{"formula": "intermetallic Sc5Ir", "sg": "C2/m, No. 12", "xc": "DFT-r2SCAN", "max. atomic-sphere spin moment m_s [μ_B]": 0.46}
{"formula": "intermetallic CoRhGa2", "sg": "P4/mmm, No. 123", "xc": "DFT-r2SCAN", "max. atomic-sphere spin moment m_s [μ_B]": 0.98}
{"formula": "Y3NiAlS7", "sg": "P63", "xc": "DFT-r2SCAN", "max. atomic-sphere spin moment m_s [μ_B]": 1.37, "mean spin splitting ⟨ΔE_s⟩ of the filled bands (topmost 1 eV) [eV]": 0.021, "average spin splitting in the lowest 1 eV of unoccupied states [eV]": 0.010, "energy difference E_non-AM − E_AM between the most stable non-altermagnetic and altermagnetic orders [meV per magnetic atom]": -0.5}
{"formula": "CaNi2O4", "sg": "C2/c", "xc": "r²SCAN+U", "max. atomic-sphere spin moment m_s [μ_B]": 1.00, "mean spin splitting ⟨ΔE_s⟩ of the filled bands (topmost 1 eV) [eV]": 0.071, "average spin splitting in the lowest 1 eV of unoccupied states [eV]": 0.086, "energy difference E_non-AM − E_AM between the most stable non-altermagnetic and altermagnetic orders [meV per magnetic atom]": 1.4}